When a fluorine vacancy defect in BaSr₂AlO₄F [I4/mcm] is calculated with hybrid DFT (HSE06), the (0/+) charge transition level above the VBM is 3.21 eV, the (0/+) charge transition level below the CBM is 2.90 eV, the (-/0) charge transition level above the VBM is 4.71 eV and the (-/0) charge transition level below the CBM is 1.41 eV.